Calculations on triclinic C₆H₆N₄O₂ (P-1) with r2SCAN+rVV10 yield an elastic constant (C11) of 46.9 GPa, an elastic constant (C12) of 5.0 GPa, an elastic constant (C13) of 23.9 GPa, an elastic constant (C22) of 54.8 GPa, an elastic constant (C23) of 12.6 GPa and an elastic constant (C33) of 29.8 GPa. With r2SCAN, we obtain for LaPd2Au3 (P6/mmm) an elastic constant (C11) of 195 GPa, an elastic constant (C12) of 109 GPa, an elastic constant (C13) of 89.5 GPa, an elastic constant (C33) of 223 GPa and an elastic constant (C44) of 39.5 GPa. Calculations on monoclinic PtCuAl₃ (P2₁/m) with r2SCAN yield an elastic constant (C46) of 4.9 GPa. With r2SCAN+rVV10, we obtain for orthorhombic SnVS₃ (Pnma) an elastic constant (C44) of 17.7 GPa, an elastic constant (C55) of 16.5 GPa and an elastic constant (C66) of 39.0 GPa. With r2SCAN+rVV10, we obtain for C24H38Cu4I6N4O4 (P-1) an elastic constant (C44) of 8.7 GPa, an elastic constant (C55) of 5.5 GPa, an elastic constant (C66) of 10.3 GPa, an elastic constant (C14) of 0.5 GPa, an elastic constant (C15) of 0.3 GPa and an elastic constant (C16) of -4.4 GPa. With r2SCAN, we obtain for Y3Pd4Ga2 (C2/m) an elastic constant (C11) of 119 GPa, an elastic constant (C12) of 105 GPa, an elastic constant (C13) of 76.8 GPa, an elastic constant (C22) of 145 GPa, an elastic constant (C23) of 105 GPa and an elastic constant (C33) of 111 GPa. With r2SCAN, we obtain for monoclinic P₂Te₂O₉ (Cc) an elastic constant (C46) of 6.5 GPa. With r2SCAN, we obtain for La2PtAg (P21/m) an elastic constant (C46) of 0.7 GPa. Calculations on orthorhombic MnNiAs₂ (Pmn2₁) with r2SCAN yield an elastic constant (C44) of 51.1 GPa, an elastic constant (C55) of 32.8 GPa and an elastic constant (C66) of 63.8 GPa. Calculations on rhombohedral YMn₃(BO₃)₄ (R3) with r2SCAN+U and HSE06 yield an elastic constant (C11) of 298 GPa, an elastic constant (C12) of 154 GPa, an elastic constant (C13) of 111 GPa, an elastic constant (C33) of 194 GPa, an elastic constant (C44) of 48.7 GPa and an elastic constant (C14) of 3.6 GPa. With r2SCAN+rVV10, we obtain for monoclinic BiAlS₃ (P2₁/c) an elastic constant (C11) of 60.6 GPa, an elastic constant (C12) of 19.6 GPa, an elastic constant (C13) of 17.1 GPa, an elastic constant (C22) of 84.1 GPa, an elastic constant (C23) of 13.2 GPa and an elastic constant (C33) of 32.7 GPa. Calculations on monoclinic PdZn₂ (C2/c) with r2SCAN yield an elastic constant (C11) of 231 GPa, an elastic constant (C12) of 104 GPa, an elastic constant (C13) of 63.6 GPa, an elastic constant (C22) of 214 GPa, an elastic constant (C23) of 109 GPa and an elastic constant (C33) of 250 GPa.